{"formula": "TiPdAu2 intermetallic", "sg": "Pmmn", "xc": "EAM (force field)", "unit cell volume [Å³]": 135.4, "number of atoms in the cell": 8}
{"formula": "Cs3GaOS2", "sg": "P21/c", "xc": "DFT (r2SCAN)", "cell volume (Z = 4) [Å³]": 887.3, "volume per atom [Å³]": 31.69}
{"formula": "ZrNiAuSi2 (zirconium nickel gold silicide)", "sg": "I-4m2", "xc": "hybrid DFT (HSE06)", "unit-cell volume (Z = 2) [Å³]": 152.0}
{"formula": "Li3ScCd4 intermetallic", "sg": "P4/mmm", "xc": "DFT (r2SCAN)", "conventional cell volume [Å³]": 150.6, "number of atoms in the cell": 8}
{"formula": "MgY2HfO6", "sg": "P21/c", "xc": "DFT (r2SCAN)", "volume of the conventional unit cell [Å³]": 241.9, "number of formula units Z": 2, "volume per atom [Å³]": 12.09}
{"formula": "InAs (indium arsenide)", "sg": "Cmcm", "xc": "GFN1-xTB (tight binding)", "remark": "doubtful: it relaxed to a cell whose proportions differ from the given one's by over 8%", "conventional cell volume [Å³]": 443.6, "number of atoms in the cell": 24}
{"formula": "monoclinic LaNbO4", "xc": "PET-MAD-S 1.6+D3(BJ) (machine-learned potential)", "cell volume V [Å³]": 328.1, "number of atoms in the cell": 24}
{"formula": "δ-NbN", "xc": "DFT (PBEsol)", "cell volume [Å³]": 83.86, "number of formula units Z": 4}
{"formula": "SrCuN (strontium copper nitride)", "sg": "P4_2/mmc", "xc": "DFT (r2SCAN)", "unit cell volume [Å³]": 103.9, "number of atoms in the cell": 6}
{"formula": "Ca2ScAuO6 (calcium scandium gold oxide)", "sg": "Fm-3m", "xc": "r2SCAN+D3(BJ)", "volume of the conventional unit cell [Å³]": 493.8, "number of formula units Z": 4}
{"formula": "zinc-blende HgS", "xc": "DFT (PBE)", "cell volume V [Å³]": 216.0, "number of atoms in the cell": 8}
{"formula": "Au2Zn intermetallic", "sg": "I4/mmm", "xc": "hybrid DFT (HSE06)", "volume of the unit cell (6 atoms) [Å³]": 98.56, "volume per atom [Å³]": 16.43}